r²SCAN+rVV10 predicts that NaPbSb in P63mc has a cell volume (6 atoms) of 203.3 Å³.

GGA-PBE predicts that BaSrZr2O6 in P4/mmm, tetragonal has a unit cell volume of 148.1 Å³ and a number of formula units Z of 1.

EAM (force field) predicts that CoPtAl5 in Cm, monoclinic has a conventional cell volume of 211.6 Å³, a number of formula units Z of 2 and a volume per atom of 15.11 Å³.

rev-vdW-DF2 gives KAuO2 (potassium aurate) in Pmmm, orthorhombic a conventional cell volume of 63.76 Å³ and a number of atoms in the cell of 4.

TPSS predicts that B2 MgSc has a unit cell volume (Z = 1) of 45.97 Å³ and a volume per atom of 22.98 Å³.

GGA-PBEsol predicts that Ti3NbSi2 in Cmmm has a volume of the unit cell (12 atoms) of 181.2 Å³ and a volume per atom of 15.10 Å³.

PET-MAD-S 1.6+D3(BJ) (machine-learned potential) predicts that CsRbMg2Br6 in P-6m2, hexagonal has a cell volume V (10 atoms) of 312.5 Å³.

GGA-PBEsol gives In2Al3As4Sb in R3m, rhombohedral a cell volume (hexagonal axes) of 785.6 Å³ and a number of atoms in the cell of 30.

GGA-PBEsol predicts that Au3SnSb2 in Fmmm, orthorhombic has a unit cell volume (Z = 4) of 543.2 Å³ and a volume per atom of 22.63 Å³.

r²SCAN predicts that PdAs2 in Pnnm has a cell volume V of 113.0 Å³ and a number of atoms in the cell of 6.

HSE06 predicts that KSbS2 in R-3, rhombohedral has a unit cell volume (hexagonal axes) of 2269 Å³ and a number of formula units Z of 18.

optB86b-vdW predicts that SrZnO2 in P3121 has a cell volume (Z = 3) of 184.1 Å³.

GGA-PBEsol predicts that ScTiSi in P4/nmm, tetragonal has a unit cell volume of 105.6 Å³ and a number of formula units Z of 2.

PBEsol+D3(BJ) gives Te (tellurium) in P3_121, trigonal (remark: doubtful: it relaxed to a cell whose proportions differ from the given one's by over 8%) a unit cell volume (3 atoms) of 92.77 Å³.

GGA-PBE predicts that ScLuAl2O6 in P4/mmm, tetragonal has a unit cell volume (Z = 1) of 98.14 Å³.

GGA-PBEsol gives Cs2Pb2BrCl5 in Cm, monoclinic a unit-cell volume of 676.1 Å³ and a number of atoms in the cell of 20.